DFT results

compound, space group, functional, result
ThCr2CsO8, P-1, r2SCAN+U shifted to the HSE06 gap, refractive index n (λ → ∞) 1.87; electronic dielectric constant 3.51; refractive index at 589 nm 2.18; optical birefringence (λ → ∞) 0.033; Δn(589 nm) 0.341; threshold energy for direct absorption of 1 per micrometer 2.13 eV
AgK2RbO2, Pnnm, r2SCAN shifted to the HSE06 gap, refractive index n (λ → ∞) 1.80; electronic dielectric constant 3.25; refractive index at 589 nm 1.87; optical birefringence (λ → ∞) 0.063; Δn(589 nm) 0.075; Abbe number (νd) 15
Sn2ZnBeAs4, I-42m, r2SCAN shifted to the HSE06 gap, refractive index n (λ → ∞) 3.43; electronic dielectric constant 11.8; refractive index at 589 nm 4.05; optical birefringence (λ → ∞) 0.043; Δn(589 nm) 0.257; threshold energy for direct absorption of 1 per micrometer 1.00 eV
IrCu2Li2O6, C2/m, r2SCAN shifted to the HSE06 gap, refractive index n (λ → ∞) 2.95; electronic dielectric constant 8.71; refractive index at 589 nm 4.47; optical birefringence (λ → ∞) 1.112; Δn(589 nm) 3.184; threshold energy for direct absorption of 1 per micrometer 1.79 eV
ZnCuTl2F6, I4/mmm, r2SCAN shifted to the HSE06 gap, refractive index n (λ → ∞) 1.79; electronic dielectric constant 3.19; refractive index at 589 nm 1.82; optical birefringence (λ → ∞) 0.063; Δn(589 nm) 0.075; Abbe number (νd) 33
Cs3LaF7, Cm, r2SCAN shifted to the HSE06 gap, refractive index n (λ → ∞) 1.66; electronic dielectric constant 2.75; optical birefringence (λ → ∞) 0.472; Δn(589 nm) 0.609; threshold energy for direct absorption of 1 per micrometer 1.78 eV
C13H15NO3, Cc, r2SCAN+rVV10 shifted to the HSE06 gap, refractive index n (λ → ∞) 1.69; electronic dielectric constant 2.86; refractive index at 589 nm 1.72; optical birefringence (λ → ∞) 0.291; Δn(589 nm) 0.321; Abbe number (νd) 31
AgBr7, P-1, r2SCAN+rVV10 shifted to the HSE06 gap, refractive index n (λ → ∞) 2.49; electronic dielectric constant 6.21; refractive index at 589 nm 2.92; optical birefringence (λ → ∞) 1.124; Δn(589 nm) 1.631; threshold energy for direct absorption of 1 per micrometer 2.37 eV
La2SiO4I2, P-1, r2SCAN+rVV10 shifted to the HSE06 gap, refractive index n (λ → ∞) 1.97; electronic dielectric constant 3.88; refractive index at 589 nm 2.02; optical birefringence (λ → ∞) 0.043; Δn(589 nm) 0.048; Abbe number (νd) 27
La2PdN2, I4/mmm, r2SCAN shifted to the HSE06 gap, refractive index n (λ → ∞) 3.79; electronic dielectric constant 14.4; refractive index at 589 nm 3.34; optical birefringence (λ → ∞) 0.789; Δn(589 nm) 0.064; threshold energy for direct absorption of 1 per micrometer 0.66 eV
Sr2BaH6, Immm, r2SCAN shifted to the HSE06 gap, refractive index n (λ → ∞) 1.81; electronic dielectric constant 3.27; refractive index at 589 nm 1.88; optical birefringence (λ → ∞) 0.005; Δn(589 nm) 0.006; threshold energy for direct absorption of 1 per micrometer 3.52 eV
SnCaRb2O4, I-4, r2SCAN shifted to the HSE06 gap, refractive index n (λ → ∞) 1.68; electronic dielectric constant 2.84; refractive index at 589 nm 1.71; optical birefringence (λ → ∞) 0.026; Δn(589 nm) 0.026; Abbe number (νd) 33
Cs2SF6, P-3m1, r2SCAN shifted to the HSE06 gap, refractive index n (λ → ∞) 1.67; electronic dielectric constant 2.78; refractive index at 589 nm 1.70; optical birefringence (λ → ∞) 0.012; Δn(589 nm) 0.010; Abbe number (νd) 30
CdAlRhO4, P4122, r2SCAN shifted to the HSE06 gap, refractive index n (λ → ∞) 2.14; electronic dielectric constant 4.57; refractive index at 589 nm 2.21; optical birefringence (λ → ∞) 0.003; Δn(589 nm) 0.006; Abbe number (νd) 21
Ba3CoSn2O9, P-3m1, r2SCAN+U shifted to the HSE06 gap, refractive index n (λ → ∞) 2.45; electronic dielectric constant 5.99; refractive index at 589 nm 2.79; optical birefringence (λ → ∞) 0.059; Δn(589 nm) 0.996; threshold energy for direct absorption of 1 per micrometer 1.73 eV
W2TiCsO8, C2/m, r2SCAN+U shifted to the HSE06 gap, refractive index n (λ → ∞) 1.82; electronic dielectric constant 3.33; refractive index at 589 nm 1.90; optical birefringence (λ → ∞) 0.045; Δn(589 nm) 0.090; threshold energy for direct absorption of 1 per micrometer 2.48 eV
C16H14N4O6, C2/c, r2SCAN+rVV10 shifted to the HSE06 gap, refractive index n (λ → ∞) 1.84; electronic dielectric constant 3.39; refractive index at 589 nm 1.95; optical birefringence (λ → ∞) 0.495; Δn(589 nm) 0.646; threshold energy for direct absorption of 1 per micrometer 2.41 eV
VRb2Cl5, Fmm2, r2SCAN+U+rVV10 shifted to the HSE06 gap, refractive index n (λ → ∞) 1.66; electronic dielectric constant 2.76; refractive index at 589 nm 1.69; optical birefringence (λ → ∞) 0.038; Δn(589 nm) 0.042; Abbe number (νd) 31
Ba3SeS2, Immm, r2SCAN+rVV10 shifted to the HSE06 gap, refractive index n (λ → ∞) 2.13; electronic dielectric constant 4.54; refractive index at 589 nm 2.24; optical birefringence (λ → ∞) 0.002; Δn(589 nm) 0.002; Abbe number (νd) 13
CoRb2H5, P4/mmm, r2SCAN shifted to the HSE06 gap, refractive index n (λ → ∞) 1.69; electronic dielectric constant 2.86; refractive index at 589 nm 1.73; optical birefringence (λ → ∞) 0.051; Δn(589 nm) 0.064; Abbe number (νd) 25
Co4LuBaO7, Pna21, r2SCAN+U shifted to the HSE06 gap, refractive index n (λ → ∞) 2.11; electronic dielectric constant 4.44; refractive index at 589 nm 2.26; optical birefringence (λ → ∞) 0.041; Δn(589 nm) 0.162; threshold energy for direct absorption of 1 per micrometer 1.97 eV
glaserite-type Mo2NaK3O8, P-3m1, r2SCAN shifted to the HSE06 gap, refractive index n (λ → ∞) 1.77; electronic dielectric constant 3.14; refractive index at 589 nm 1.80; optical birefringence (λ → ∞) 0.041; Δn(589 nm) 0.044; Abbe number (νd) 35
WFeBa2O6, R-3m, r2SCAN+U shifted to the HSE06 gap, refractive index n (λ → ∞) 2.22; electronic dielectric constant 4.91; refractive index at 589 nm 2.38; optical birefringence (λ → ∞) 0.110; Δn(589 nm) 0.218; threshold energy for direct absorption of 1 per micrometer 2.40 eV
Mn2SiSe4 olivine, -, r2SCAN shifted to the HSE06 gap, refractive index n (λ → ∞) 2.60; electronic dielectric constant 6.78; refractive index at 589 nm 2.82; optical birefringence (λ → ∞) 0.110; Δn(589 nm) 0.133; threshold energy for direct absorption of 1 per micrometer 2.56 eV
SnClF3, R-3, r2SCAN+rVV10 shifted to the HSE06 gap, refractive index n (λ → ∞) 1.58; electronic dielectric constant 2.48; refractive index at 589 nm 1.60; optical birefringence (λ → ∞) 0.163; Δn(589 nm) 0.178; Abbe number (νd) 35
Al2CrO5, Cmcm, r2SCAN+U shifted to the HSE06 gap, refractive index n (λ → ∞) 2.01; electronic dielectric constant 4.06; refractive index at 589 nm 2.12; optical birefringence (λ → ∞) 0.191; Δn(589 nm) 0.301; threshold energy for direct absorption of 1 per micrometer 2.66 eV
C4H10N2O2, Pnma, r2SCAN+rVV10 shifted to the HSE06 gap, refractive index n (λ → ∞) 1.52; electronic dielectric constant 2.30; refractive index at 589 nm 1.53; optical birefringence (λ → ∞) 0.181; Δn(589 nm) 0.194; Abbe number (νd) 55
SbP2O7, Pna21, r2SCAN shifted to the HSE06 gap, refractive index n (λ → ∞) 1.71; electronic dielectric constant 2.94; refractive index at 589 nm 1.74; optical birefringence (λ → ∞) 0.026; Δn(589 nm) 0.029; Abbe number (νd) 42
UCa2K3O6, C2/m, r2SCAN+U shifted to the HSE06 gap, refractive index n (λ → ∞) 1.80; electronic dielectric constant 3.24; refractive index at 589 nm 1.83; optical birefringence (λ → ∞) 0.052; Δn(589 nm) 0.056; Abbe number (νd) 39
LaK2SbTe4, P2/m, r2SCAN+rVV10 shifted to the HSE06 gap, refractive index n (λ → ∞) 2.97; electronic dielectric constant 8.79; refractive index at 589 nm 3.89; optical birefringence (λ → ∞) 0.383; Δn(589 nm) 1.103; threshold energy for direct absorption of 1 per micrometer 2.01 eV
CaB2S4, Cc, r2SCAN shifted to the HSE06 gap, refractive index n (λ → ∞) 2.25; electronic dielectric constant 5.05; refractive index at 589 nm 2.34; optical birefringence (λ → ∞) 0.086; Δn(589 nm) 0.095; Abbe number (νd) 19
GaLaBaO4, P212121, r2SCAN shifted to the HSE06 gap, refractive index n (λ → ∞) 1.95; electronic dielectric constant 3.81; refractive index at 589 nm 1.99; optical birefringence (λ → ∞) 0.026; Δn(589 nm) 0.029; Abbe number (νd) 41